monolayer GaSe/NbSe2
functional: r²SCAN+rVV10
Wad (unrelaxed): 0.254 J/m^2
interlayer spacing at the contact: 3.44 Å
WF of the contact: 5.792 eV
ΔE_vac on adding the sheet: -0.344 eV

monolayer phosphorene/Ti (0001)
functional: r²SCAN+rVV10
remark: the sheet didn't stay whole
Wad (unrelaxed): 5.61 J/m^2
interlayer spacing at the contact: 1.74 Å
WF of the contact: 4.57 eV
ΔE_vac on adding the sheet: -0.116 eV

monolayer MoS2/In (001)
functional: r²SCAN+rVV10
Wad (unrelaxed): 0.427 J/m^2
interlayer spacing at the contact: 3.10 Å
WF of the contact: 4.08 eV
ΔE_vac on adding the sheet: 0.517 eV

monolayer SnSe2 on Ti3C2Cl2
functional: r²SCAN+rVV10
Wad (unrelaxed): 0.237 J/m^2
interlayer spacing at the contact: 3.433 Å
WF of the contact: 4.532 eV
ΔE_vac on adding the sheet: 0.708 eV

monolayer PtS2 on CoSi2(111)
functional: r²SCAN+rVV10
Wad (unrelaxed): 0.465 J/m^2
interlayer spacing at the contact: 2.641 Å
WF of the contact: 5.258 eV
ΔE_vac on adding the sheet: 0.027 eV

monolayer GeSe/Ni (111)
functional: r²SCAN+rVV10
remark: the sheet didn't stay whole
Wad (unrelaxed): 1.97 J/m^2
interlayer spacing at the contact: 2.14 Å
WF of the contact: 4.97 eV
ΔE_vac on adding the sheet: -0.526 eV